First-principles data

Compound  Space group  Case  Method  Remark  Result
La2In3Sn3  Pmmm  (112) surface  r²SCAN  on (112), C nearest to La, O to In and La  r2SCAN energy of CO2 fragments coadsorbed on neighboring sites -0.16 eV
lanthanum chromate(V)  C2/c  on the lattice of LaMoO4  PBEsol+DMFT  -  largest long-lived d-shell local moment in the paramagnetic state 1.007 μ_B; maximum instantaneous local moment of a d shell 1.825 μ_B; quasi-particle mass in units of the bare band mass 2.436
GaBAsSb  I2_12_12_1  -  PET-OMat-S+D3(BJ) (machine-learned potential)  -  Voigt–Reuss–Hill shear modulus 50.84 GPa; E_VRH 125.8 GPa; highest zone-center phonon frequency of the computed cell 567.2 cm⁻¹; Hill-averaged Poisson ratio 0.237; Vickers hardness HV from an empirical formula 7.676 GPa; polycrystalline longitudinal sound velocity 5.083 km/s
Ba5SnI5  C2/m  -  r²SCAN  -  modulus of elasticity in shear 9 GPa; elastic modulus (E) 23 GPa
Bi2CuTiS5  Cmc2_1  -  r2SCAN+rVV10  -  Bi 6s contribution to N(EF) in states per eV per Bi atom 0.007; Bi 6p contribution to N(EF) in states per eV per Bi atom 0.54; Cu 3d contribution to N(EF) in states per eV per Cu atom 0.046; Ti 3d contribution to N(EF) in states per eV per Ti atom 0.96; S 3p contribution to N(EF) in states per eV per S atom 0.080
GdSbO4  P2/c  -  HSE06  without LO-TO splitting  highest Γ-point phonon frequency 751 cm⁻¹
LiCuPuSe3  Cmcm  -  HSE06  -  theoretical direct band gap 0.82 eV
Ba2SrUO6  P2_1/c  hole transport  r2SCAN + spin-orbit coupling  -  peak τ-scaled power factor σS²/τ at room temperature 16 ×10¹⁰ W/(m K² s); peak τ-scaled power factor σS²/τ at 600 K 20 ×10¹⁰ W/(m K² s); peak τ-scaled power factor σS²/τ at 900 K 19 ×10¹⁰ W/(m K² s)
Rb2SeCl4I2  I4/m  -  WC  doubtful  harmonic mean of the directional hole effective masses 1.373 m_e
CaBiAuSe3  P21/m  -  r2SCAN+rVV10  -  Bi 6s orbital occupancy per atom 1.9; occupied Bi 6s band centre relative to EF -10.84 eV; Bi 6p orbital occupancy per atom 2.4; Au 5d orbital occupancy per atom 9.6; occupied Au 5d band centre relative to EF -4.51 eV; Se 4p orbital occupancy per atom 4.8
CaAu3Sb2  Immm  -  r²SCAN  -  ρλ along the worst axis 41.6 ×10⁻¹⁶ Ω m²
TlAg2MoCl6  R-3  -  r2SCAN+U+rVV10  -  magnitude of the Mo quadrupole coupling constant 0.027 MHz; Mo NQR frequency ν_NQR (highest line) 0.008 MHz; principal component of the electric field gradient at the chlorine site 7.92 ×10²¹ V/m²; quadrupole asymmetry parameter for chlorine 0.18; magnitude of the Cl quadrupole coupling constant 15.6 MHz; Cl NQR frequency ν_NQR (highest line) 7.86 MHz
AgTeCl5  Cc  -  r2SCAN+rVV10  -  mean atomic volume 28.2 A^3/atom
Co4Cu  R-3m  -  MACE-MPA-0 (machine-learned potential)  -  elastic tensor component C44 74.07 GPa; Hill-averaged Poisson ratio 0.295; polycrystalline longitudinal sound velocity 5.841 km/s; aggregate shear-wave velocity VS 3.149 km/s; Debye temperature derived from elastic moduli 469.1 K
sulfohalite (Na6(SO4)2ClF)  -  -  r²SCAN  -  mean Na Bader volume 8.6 Å³; mean S Bader volume 3.6 Å³; mean Cl Bader volume 39.2 Å³; mean O Bader volume 17.7 Å³; mean F Bader volume 13.2 Å³
CuSbTeO6  P-31c  -  r²SCAN  -  mean atomic volume 12.2 A^3/atom